Simulation summary

At the r²SCAN level, dihafnium sulfide (P63/mmc) shows a highest phonon energy ħω_max of 42 meV. According to PBEsol+SOC, Pt2PdIn (P4/mmm) has a highest phonon energy ħω_max of 25 meV. According to r²SCAN, Y5Ge3 (P63/mcm) has a highest phonon energy ħω_max of 26 meV. At the PBEsol+SOC level, BaRhPdSn2 (P4/nmm) shows a highest phonon energy ħω_max of 25 meV.